{"formula": "HfZr2Co3Ni3Ga3", "sg": "Imm2", "xc": "r²SCAN", "remark": "doubtful", "volume of the unit cell [Å³]": 335.6, "number of formula units Z": 2, "volume per atom [Å³]": 13.98}
{"formula": "HfZrTiN3", "sg": "P3m1", "xc": "SevenNet-l3i5 (machine-learned potential)", "volume of the unit cell (6 atoms) [Å³]": 67.40}
{"formula": "RbZnP", "sg": "P6_3/mmc", "xc": "MACE-MPA-0 (machine-learned potential)", "volume of the unit cell (6 atoms) [Å³]": 164.7}
{"formula": "Hf5MoFe4", "sg": "P4/mmm", "xc": "GGA-PBEsol", "volume of the unit cell [Å³]": 154.8, "number of formula units Z": 1}
{"formula": "RbNaCdF6", "sg": "P312", "xc": "DFT-LDA", "remark": "doubtful: it relaxed to a cell whose proportions differ from the given one's by over 8%", "volume of the unit cell [Å³]": 152.8, "number of atoms in the cell": 9}
{"formula": "In6NSb5", "sg": "Pmmm", "xc": "GGA-PBEsol", "volume of the unit cell [Å³]": 291.6, "number of formula units Z": 1}
{"formula": "rock-salt CsF", "sg": "Fm-3m", "xc": "r2SCAN+D4", "volume of the unit cell (8 atoms) [Å³]": 215.6}
{"formula": "YSn3As4", "sg": "Pm-3m", "xc": "DFT-LDA", "volume of the unit cell (Z = 1) [Å³]": 185.0}
{"formula": "NaRa2O6Cl", "sg": "Fm-3m", "xc": "PET-MAD-S 1.6 (machine-learned potential)", "volume of the unit cell (Z = 4) [Å³]": 535.9}
{"formula": "CaSrTi2O6", "sg": "Pmm2", "xc": "r²SCAN", "volume of the unit cell (10 atoms) [Å³]": 118.2}
{"formula": "CuPTe3", "sg": "P4_2/mnm", "xc": "r²SCAN", "volume of the unit cell [Å³]": 556.3, "number of atoms in the cell": 20}
{"formula": "BaGe2", "sg": "P6/mmm", "xc": "r2SCAN+SOC", "volume of the unit cell [Å³]": 84.91, "number of atoms in the cell": 3}
{"formula": "ZrTi2Si2", "sg": "P4/mbm", "xc": "GGA-PBEsol", "volume of the unit cell [Å³]": 159.0, "number of formula units Z": 2}
{"formula": "MnFePdNi", "sg": "Pmmm", "xc": "GGA-PBEsol", "volume of the unit cell [Å³]": 48.69, "number of atoms in the cell": 4}
{"formula": "CaBi2O4", "sg": "C2/m", "xc": "SevenNet-0 (machine-learned potential)", "volume of the unit cell (Z = 2) [Å³]": 251.9, "volume per atom [Å³]": 17.99}
{"formula": "PtTe", "sg": "R-3m", "xc": "vdW-DF-cx", "volume of the unit cell (hexagonal axes, 12 atoms) [Å³]": 272.2, "volume per atom [Å³]": 22.68}